Calculated properties

NaNbS2 (P-6m2) / HISS+SOC / cell volume V (Z = 1): 70.55 Å³
Hf3Rh3SiGe2 (P-6) / PBEsol / cell volume V: 142.8 Å³ / number of atoms in the cell: 9 / volume per atom: 15.86 Å³
CoPd2S4 (Imma) / r2SCAN / cell volume V: 469.0 Å³ / number of atoms in the cell: 28 / volume per atom: 16.75 Å³
MgSnSb2Br4 (P3m1) / HSE06+D3 / cell volume V: 242.0 Å³ / number of atoms in the cell: 8
HfTe2 (P-3m1) / r2SCAN+rVV10 / cell volume V (3 atoms): 92.77 Å³ / volume per atom: 30.92 Å³
V3AuC (Pm-3m) / r2SCAN / cell volume V: 64.60 Å³ / number of atoms in the cell: 5
KAg2BS3 (Cmc21) / r2SCAN+rVV10 / cell volume V (Z = 4): 564.2 Å³ / volume per atom: 20.15 Å³
LiNbCoAl (F-43m) / PBEsol / cell volume V: 204.8 Å³ / number of atoms in the cell: 16 / volume per atom: 12.80 Å³
FeAuO4 (I41md) / r2SCAN+U / cell volume V: 261.4 Å³ / number of formula units Z: 4
alpha-cristobalite SiO2 / Vashishta (force field) / cell volume V: 162.6 Å³ / number of formula units Z: 4
CaOsSe3 (I4/mcm) / PBE / cell volume V: 457.0 Å³ / number of atoms in the cell: 20
BaCaSb (P4/nmm) / r2SCAN / cell volume V: 223.6 Å³ / number of formula units Z: 2
K2PbHfTe4 (P2/m) / BEEF-vdW / cell volume V: 293.4 Å³ / number of atoms in the cell: 8 / volume per atom: 36.67 Å³
GaCr2Se4 (Fd-3m) / r2SCAN / cell volume V (Z = 8): 1207 Å³
As2Te3 (C2/m) / PBE+D3(BJ) / cell volume V: 549.0 Å³ / number of atoms in the cell: 20
ZrTiTaGe2 (Cmmm) / BEEF-vdW / cell volume V: 349.3 Å³ / number of formula units Z: 4
Ca4Mg (I4/m) / r2SCAN / cell volume V (Z = 2): 386.7 Å³
rock salt AlAs / GFN1-xTB (tight binding) / cell volume V (8 atoms): 132.5 Å³
CoZrP2 (P4/nmm) / PBE / cell volume V: 115.3 Å³ / number of formula units Z: 2 / volume per atom: 14.41 Å³
dhcp Pd (P63/mmc) / TPSS / cell volume V (4 atoms): 59.66 Å³
LaMg9Al2 (I41/amd) / r2SCAN / cell volume V (48 atoms): 1108 Å³ / volume per atom: 23.08 Å³
CoNi4Ru2Al4 (P3m1) / PET-OMat-S (machine-learned potential) / cell volume V (11 atoms): 142.6 Å³ / volume per atom: 12.97 Å³
perovskite KZnF3 (Pm-3m) / BEEF-vdW / cell volume V (5 atoms): 72.40 Å³ / volume per atom: 14.48 Å³
Th2NPO (P3m1) / SevenNet-0 (machine-learned potential) / cell volume V: 96.55 Å³ / number of formula units Z: 1
Pb2(BF4)F3 (Cm) / r2SCAN+rVV10 / cell volume V: 292.0 Å³ / number of formula units Z: 2 / volume per atom: 14.60 Å³
Tb2C2Te (C2/c) / r2SCAN / cell volume V (Z = 4): 406.4 Å³ / volume per atom: 20.32 Å³
InGa3AsBi3 (Amm2) / r2SCAN / cell volume V: 497.3 Å³ / number of formula units Z: 2
Sr2MgPt2Sn3 (Cm) / PET-OMat-S (machine-learned potential) / cell volume V: 401.4 Å³ / number of formula units Z: 2 / volume per atom: 25.09 Å³
Au2Te2Se (C2/m) / r2SCAN (remark: doubtful: the cells may differ in a second way, such as a distortion that only some of them made, so their differences needn't come from the stated change) / cell volume V (Z = 2): 237.5 Å³
BaSr2Ti3O9 (P-3m1) / PBE / cell volume V: 189.2 Å³ / number of atoms in the cell: 15
TeOCl2 (Pca21) / SevenNet-0+D3(BJ) (machine-learned potential) / cell volume V: 361.5 Å³ / number of atoms in the cell: 16 / volume per atom: 22.60 Å³
CuFeBr2I2 (P1) / r2SCAN+rVV10 / cell volume V: 187.3 Å³ / number of formula units Z: 1